Calculated properties

- tetragonal MgAgCu$_2$ [No. 139]: PET-MAD-S 1.6 (machine-learned potential) unit-cell volume (Z = 2) 115.7 Å³, volume per atom 14.46 Å³
- monoclinic ZrHfSi$_2$ [No. 6]: MACE-MPA-0 (machine-learned potential) unit-cell volume 276.9 Å³, number of formula units Z 4, volume per atom 17.30 Å³
- cubic Rh$_2$CuGa [No. 225]: DFT-PBEsol unit-cell volume (Z = 4) 207.1 Å³
- monoclinic Ga$_2$InBP$_4$ [No. 6]: DFT-PBEsol unit-cell volume 151.0 Å³, number of formula units Z 1, volume per atom 18.87 Å³
- orthorhombic LaNiSn$_2$ [No. 63]: DFT-PBEsol unit-cell volume 365.6 Å³, number of formula units Z 4, volume per atom 22.85 Å³
- HoFe3Tl2 [P6/mmm]: DFT-PBE unit-cell volume (Z = 3) 338.6 Å³, volume per atom 18.81 Å³
- 3R-gallium selenide: PET-OMAD-S+D3(BJ) (machine-learned potential) unit-cell volume (hexagonal axes) 274.3 Å³, number of formula units Z 6
- NbNSe [R-3m]: r2SCAN+rVV10 unit-cell volume (hexagonal axes, Z = 6) 298.4 Å³
- tetragonal YZn$_2$AlGa [No. 129]: DFT-PBEsol unit-cell volume 176.6 Å³, number of formula units Z 2, volume per atom 17.66 Å³
- Ag2Al5Ce [Immm]: DFT-r2SCAN unit-cell volume 309.1 Å³, number of atoms in the cell 16, volume per atom 19.32 Å³
- orthorhombic Ce$_2$GeNbN$_5$ [No. 36]: DFT-r2SCAN unit-cell volume 465.1 Å³, number of atoms in the cell 36, volume per atom 12.92 Å³
- In3GaAs2Sb2 [Pm]: MACE-MPA-0 (machine-learned potential) unit-cell volume 252.3 Å³, number of atoms in the cell 8
- TiMoMgC [P63mc]: HISS unit-cell volume (Z = 2) 114.7 Å³, volume per atom 14.33 Å³
- AgGa4AlTe8 [P-42m]: DFT (LDA) unit-cell volume 406.8 Å³, number of atoms in the cell 14
- NbVCSi [R3m]: DFT-PBEsol unit-cell volume (hexagonal axes, Z = 3) 151.5 Å³
- trigonal Ga$_3$AsSb$_2$ [No. 156]: revPBE unit-cell volume (Z = 1) 175.2 Å³
- Hf3Rh2Zn3 [P-62m]: DFT-r2SCAN unit-cell volume 139.9 Å³, number of atoms in the cell 8
- RbLaGeSeS3 [P21]: r2SCAN+rVV10 unit-cell volume 392.8 Å³, number of atoms in the cell 14, volume per atom 28.06 Å³
- trigonal Hf$_2$Ti$_2$O [No. 164]: HISS unit-cell volume 81.59 Å³, number of formula units Z 1
- InGa3Sb4 [P-43m]: DFT-r2SCAN unit-cell volume (8 atoms) 243.1 Å³, volume per atom 30.38 Å³
- monoclinic TlGd$_4$Al$_3$Ta$_2$O$_{16}$ [No. 14]: DFT-r2SCAN unit-cell volume (52 atoms) 629.7 Å³, volume per atom 12.11 Å³
- tetragonal Ag$_3$Hg$_2$In$_3$Se$_8$ [No. 81]: r2SCAN+rVV10 unit-cell volume 446.9 Å³, number of atoms in the cell 16, volume per atom 27.93 Å³
- TaReSe3Te [P3m1]: rVV10 unit-cell volume (6 atoms) 138.5 Å³
- rhombohedral MgHg$_2$ZnTe$_4$ [No. 160]: WC unit-cell volume (hexagonal axes) 773.3 Å³, number of formula units Z 3, volume per atom 32.22 Å³